{"formula": "cubic InN", "sg": "F-43m", "xc": "DFT (r2SCAN)", "unit cell volume (8 atoms) [Å³]": 125.3}
{"formula": "trigonal AgCl6KMn", "sg": "P312", "xc": "hybrid DFT (HSE06)", "unit cell volume [Å³]": 261.7, "number of atoms in the cell": 9, "volume per atom [Å³]": 29.08}
{"formula": "Zn2VSeO7", "sg": "P21", "xc": "PBE+U", "unit cell volume (22 atoms) [Å³]": 311.5}
{"formula": "HfSiCSn", "sg": "Pmm2", "xc": "MACE-MPA-0 (machine-learned potential)", "unit cell volume [Å³]": 71.71, "number of formula units Z": 1}
{"formula": "rhombohedral F3LiMoNa2O3", "sg": "R3", "xc": "hybrid DFT (HSE06)", "unit cell volume (hexagonal axes) [Å³]": 374.2, "number of formula units Z": 3, "volume per atom [Å³]": 12.47}
{"formula": "rhombohedral AgCs2Zn2", "sg": "R-3m", "xc": "rev-vdW-DF2", "unit cell volume (hexagonal axes) [Å³]": 617.1, "number of atoms in the cell": 15}
{"formula": "cubic Co2FeSi", "sg": "Fm-3m", "xc": "DFT-PBE", "unit cell volume (16 atoms) [Å³]": 177.6}
{"formula": "monoclinic B2MoNi", "sg": "P2_1/m", "xc": "DFT-PBEsol", "unit cell volume (Z = 2) [Å³]": 72.66, "volume per atom [Å³]": 9.082}
{"formula": "AlB2-type Al2Th", "xc": "DFT (r2SCAN)", "unit cell volume [Å³]": 70.26, "number of atoms in the cell": 3}
{"formula": "PdFe2B", "sg": "Cmcm", "xc": "PET-OMat-S (machine-learned potential)", "unit cell volume (16 atoms) [Å³]": 173.6}
{"formula": "tetragonal Al2Y3Zn", "sg": "P4/mmm", "xc": "r2SCAN+rVV10+SOC", "unit cell volume [Å³]": 137.6, "number of atoms in the cell": 6}
{"formula": "orthorhombic BN", "sg": "Fmm2", "xc": "rVV10", "unit cell volume (Z = 4) [Å³]": 73.24}
{"formula": "La3Mg2", "sg": "I4/mmm", "xc": "DFT (r2SCAN)", "unit cell volume [Å³]": 330.6, "number of atoms in the cell": 10}
{"formula": "orthorhombic BiMg2O6P", "sg": "Cmcm", "xc": "SevenNet-l3i5 (machine-learned potential)", "unit cell volume (40 atoms) [Å³]": 511.4}
{"formula": "orthorhombic NPdV2", "sg": "Pmmn", "xc": "DFT (r2SCAN)", "unit cell volume (Z = 2) [Å³]": 92.40}
{"formula": "orthorhombic Hf2NW", "sg": "Immm", "xc": "r2SCAN+SOC", "unit cell volume (Z = 2) [Å³]": 128.0}
{"formula": "tetragonal AgMoPt", "sg": "I4mm", "xc": "OFR2", "unit cell volume [Å³]": 93.56, "number of formula units Z": 2}
{"formula": "Rh14IrPt", "sg": "Amm2", "xc": "DFT (r2SCAN)", "unit cell volume [Å³]": 443.8, "number of formula units Z": 2}
{"formula": "monoclinic Mo5V2", "sg": "C2/m", "xc": "hybrid DFT (HSE06)", "unit cell volume [Å³]": 205.2, "number of formula units Z": 2, "volume per atom [Å³]": 14.66}
{"formula": "triclinic BiInS2", "sg": "P-1", "xc": "DFT (r2SCAN)", "unit cell volume (16 atoms) [Å³]": 439.8, "volume per atom [Å³]": 27.49}
{"formula": "Li2Cu5Si4O14", "sg": "P-1", "xc": "r2SCAN+U+rVV10", "unit cell volume (Z = 1) [Å³]": 265.2}
{"formula": "Zr2InC MAX phase", "sg": "P63/mmc", "xc": "DFT (r2SCAN)", "unit cell volume (8 atoms) [Å³]": 147.3}
{"formula": "monoclinic BiIn2Se", "sg": "C2/m", "xc": "DFT-PBEsol", "unit cell volume (8 atoms) [Å³]": 218.0}
{"formula": "simple cubic Ge", "xc": "DFT-PBEsol", "unit cell volume (1 atom) [Å³]": 18.94}